First-principles data

Task: estimate the r2SCAN meta-GGA result for tetragonal CaBeSi$_{2}$N$_{4}$ (I-4, #82).
Answer: conventional cell volume 165.3 Å³, number of atoms in the cell 16 and volume per atom 10.33 Å³

Q: What does PET-MAD-S 1.6 (machine-learned potential) give for monoclinic AgIn (Pm, #6)?
A: The conventional cell volume is 208.1 Å³ and the number of atoms in the cell is 10.

Task: estimate the r²SCAN+U+rVV10 result for K2CoBr5 (I4mm).
Answer: conventional cell volume (Z = 2) 506.6 Å³

Q: What does DFT-LDA give for tetragonal BaLa$_{2}$Hg$_{3}$ (P4/mmm, #123)?
A: The conventional cell volume is 175.0 Å³ and the number of formula units Z is 1.

Q: What does r²SCAN+D4 give for Mo3O2S7 (Amm2)?
A: The conventional cell volume is 489.1 Å³, the number of formula units Z is 2 and the volume per atom is 20.38 Å³.

Task: estimate the r2SCAN meta-GGA result for orthorhombic KAlO$_{2}$ (Pna2$_{1}$, #33).
Answer: conventional cell volume (Z = 4) 232.5 Å³

Q: What does HISS give for monoclinic AuSn$_{2}$Bi (C2/m, #12)?
A: The conventional cell volume is 211.4 Å³ and the number of atoms in the cell is 8.

Task: estimate the DFT (PBEsol) result for RbLi2InBr5Cl (P1).
Answer: conventional cell volume 311.7 Å³ and number of atoms in the cell 10

Task: estimate the PET-OMat-S (machine-learned potential) result for chalcopyrite CdSnAs$_{2}$.
Answer: conventional cell volume (Z = 4) 473.7 Å³

Task: estimate the PET-OMat-S (machine-learned potential) result for tetragonal In$_{2}$GaP$_{3}$ (I-4m2, #119).
Answer: conventional cell volume (12 atoms) 293.9 Å³

Q: What does HSE06 hybrid DFT give for orthorhombic Mo$_{3}$AlGa$_{2}$Sb$_{3}$ (Fmm2, #42)?
A: The conventional cell volume (36 atoms) is 608.9 Å³.

Q: What does PBE+U give for rhombohedral Na$_{2}$MgMn$_{3}$O$_{8}$ (R-3m, #166)?
A: The conventional cell volume (hexagonal axes, Z = 3) is 478.8 Å³ and the volume per atom is 11.40 Å³.

Task: estimate the MACE-MPA-0 (machine-learned potential) result for monoclinic CaGa$_{2}$C$_{2}$ (P2/m, #10).
Answer: conventional cell volume (Z = 1) 76.03 Å³ and volume per atom 15.21 Å³

Q: What does r²SCAN+rVV10 give for monoclinic Ba$_{2}$Zr$_{3}$S$_{8}$ (C2/m, #12)?
A: The conventional cell volume (Z = 2) is 711.4 Å³.

Q: What does WC give for monoclinic Ba$_{2}$AgB$_{2}$O$_{6}$ (C2/m, #12)?
A: The conventional cell volume is 308.4 Å³ and the number of atoms in the cell is 22.

Task: estimate the DFT (PBEsol) result for MgAl2GeO6 (R3).
Answer: conventional cell volume (hexagonal axes) 273.2 Å³, number of formula units Z 3 and volume per atom 9.108 Å³